formula & space group & theory & remark & result \\
\hline
TlAlAs2 & I-42d & r²SCAN & - & net moment per formula unit 0.00 μB \\
lithium niobate-type magnesium metatitanate & - & r2SCAN+rVV10 & - & total magnetization 0.00 μB per formula unit \\
La3BiO2 & I4/mmm & r2SCAN+rVV10 & - & total spin moment 0.00 μB/formula unit \\
Hg5Ni3O8 & R-3m & r²SCAN & - & net magnetic moment 0.00 μB/formula unit \\
VReS2Se2 & P-6m2 & LDA & - & magnetic moment 0.45 μB per formula unit \\
NbMo4SiB2 & I4/mcm & r²SCAN & - & net magnetic moment 0.00 μB/formula unit \\
Ac2Po3S2 & Cmcm & r²SCAN & - & net magnetic moment 0.00 μB/formula unit \\
KPu(SO4)2 & P-1 & r²SCAN & - & magnetic moment 5.00 μB per formula unit \\
LiRu2Tl & I4/mmm & GGA-PBEsol & another spin order may be lower & total magnetic moment 1.37 μB per formula unit \\
monoclinic WO2 & P21/c & r²SCAN & - & magnetic moment 0.00 μB/formula unit \\
Mn2AlZn & P4/mmm & rSCAN & other calculations of this phase find no net moment & total magnetic moment 6.91 μB/formula unit \\
CsKAgSeCl & Cmc2_1 & r2SCAN+rVV10 & - & magnetic moment 0.00 μB per formula unit \\
RbKCr2F8 & Pmmn & PBE+U & - & total spin moment 0.00 μB per formula unit \\
NdZr3F15 & R3m & r²SCAN & 4f moments left out & magnetic moment 0.00 μB per formula unit \\
SrSn3 & R-3m & r²SCAN & - & net magnetic moment 0.00 μB/formula unit \\
Nb2BCl2 & P-3m1 & r2SCAN+rVV10 & - & total magnetic moment per formula unit 0.00 μB \\
CeTaC2 & C2/m & r²SCAN & - & net magnetic moment 0.00 μB/formula unit \\
Ni3CdInS2 & R-3m & GGA-PBEsol & - & net moment per formula unit 0.00 μB \\
Heusler MnRu2Si & - & GGA-PBEsol & not the ground state & net magnetic moment 3.01 μB/formula unit \\
Pt2O2(SeO3) & Ibam & r2SCAN+rVV10 & - & total magnetic moment 0.00 μB/formula unit \\
Cr2Ga2Se3S3 & Cm & GGA-PBEsol & another spin order may be lower & total spin moment 6.0 μB per formula unit \\
CsCdNpTe3 & Cmcm & r2SCAN+rVV10 & - & total magnetic moment 4.00 μB/formula unit \\
Gd2Ru3Ga9 & Cmcm & PBE+U & - & net magnetic moment 0.00 μB per formula unit \\
TlIrO3 & R-3 & vdW-DF3-opt2 & - & total magnetic moment 0.00 μB/formula unit \\
Sr2InN & Cmcm & r²SCAN & - & magnetic moment per formula unit 0.00 μB \\
LiFeSn & P4/nmm & GGA-PBEsol & - & magnetic moment per formula unit 0.00 μB \\
Cu2CoF6 & P-3m1 & r²SCAN & another spin order may be lower & magnetic moment 5.00 μB/formula unit \\
Zr2FeAl3 & P6_3/mmc & GGA-PBEsol & not the ground state; doubtful & total magnetic moment 0.62 μB/formula unit \\
Na4Mn3H2S6 & Cm & r²SCAN & - & total spin moment 5.00 μB per formula unit \\
lead(II) tellurate (PbTeO4) & C2/c & r2SCAN+rVV10 & - & net moment 0.00 μB/formula unit \\
orthorhombic gadolinium nickelate & - & r²SCAN & the magnetic order is undecided & total magnetic moment per formula unit 8.0 μB \\
Cu7Cr8VO32 & P-1 & r2SCAN+U & the magnetic order is undecided & net moment per formula unit 4.00 μB \\